Computed values

When CaCrSi$_{2}$O$_{6}$ in Pbca, no. 61 is calculated with r2SCAN+U, the magnetic moment is 0.00 μB per formula unit.
When Mn2HgCd in Fm-3m is calculated with RPBE, the net magnetic moment per formula unit is 0.00 μB.
We ran DFT (r2SCAN) on Nd$_{2}$MgTi$_{4}$O$_{12}$ in Pm, no. 6 (remark: 4f moments left out) and found that its net moment is 0.00 μB/formula unit.
We ran DFT (r2SCAN) on Ni$_{5}$Ir$_{2}$Al$_{5}$Si$_{3}$ in Pmm2, no. 25 and found that its total magnetic moment is 0.00 μB per formula unit.
We ran r2SCAN+U on BiFeO4 in I41md and found that its magnetic moment per formula unit is 0.00 μB.
When Mn$_{2}$Ga in P6/mmm, no. 191 is calculated with DFT-PBE, the magnetic moment is 0.00 μB per formula unit.
We ran DFT-PBEsol on ScFe$_{2}$Si$_{2}$ in Pbcm, no. 57 and found that its total spin moment is 0.00 μB/formula unit.
We ran DFT (r2SCAN) on NaNiF3 in Cmcm and found that its net magnetic moment per formula unit is 0.00 μB.
We ran r2SCAN+rVV10 on RbTlGe2Te3 in P213 and found that its magnetic moment per formula unit is 0.00 μB.
We ran DFT (r2SCAN) on Y$_{3}$Pd$_{20}$P$_{6}$ in Fm$\bar{3}$m, no. 225 and found that its magnetic moment per formula unit is 0.00 μB.
When BaAgSb in P6$_{3}$/mmc, no. 194 is calculated with DFT (r2SCAN), the magnetic moment is 0.00 μB/formula unit.
We ran DFT (r2SCAN) on Be$_{2}$Al$_{3}$BO$_{8}$ in P2$_{1}$/m, no. 11 and found that its total spin moment is 0.00 μB/formula unit.
We ran r2SCAN0 on Sr3GeO5 in P4/ncc and found that its total magnetic moment is 0.00 μB/formula unit.
When MgMnSSe in Pmm2, no. 25 is calculated with DFT-PBE (remark: not the ground state), the magnetic moment is 5.0 μB/formula unit.
We ran DFT (r2SCAN) on pyrochlore Hg$_{2}$Ni$_{2}$OF$_{6}$ and found that its total magnetic moment is 0.00 μB per formula unit.
We ran DFT-PBEsol on LaPrCF in R3m (remark: another spin order may be lower) and found that its total magnetic moment is 2.01 μB/formula unit.
We ran r2SCAN+U on RbU(PO$_{4}$)$_{2}$ in P$\bar{3}$m1, no. 164 and found that its magnetic moment per formula unit is 1.00 μB.
We ran WC on CoNiAl$_{2}$ in P4/mmm, no. 123 and found that its net magnetic moment is 0.51 μB per formula unit.
When NaSbN$_{2}$ in I$\bar{4}$2d, no. 122 is calculated with DFT (r2SCAN), the total spin moment is 0.00 μB/formula unit.
When SrIrFeB2 in I-4m2 is calculated with DFT-PBEsol, the magnetic moment is 0.47 μB per formula unit.
We ran rVV10 on VSn$_{2}$S$_{2}$Se$_{4}$ in P3m1, no. 156 (remark: another spin order may be lower) and found that its magnetic moment is 1.09 μB/formula unit.
When La$_{2}$Zr$_{3}$N$_{6}$ in C2/m, no. 12 is calculated with hybrid DFT (HSE06), the net magnetic moment is 0.00 μB per formula unit.
We ran r2SCAN+U+rVV10 on Fe$_{5}$Br$_{2}$Cl$_{10}$ in P2/m, no. 10 (remark: the magnetic order is undecided) and found that its magnetic moment is 22.00 μB/formula unit.
When FrMgF$_{3}$ in Pm$\bar{3}$m, no. 221 is calculated with DFT (r2SCAN), the magnetic moment per formula unit is 0.00 μB.